First-principles data

Crystal; Space group; Method; Conventional cell volume (16 atoms) [Å³]
SrCa2MoN4; Pmn21; r2SCAN meta-GGA; 279.9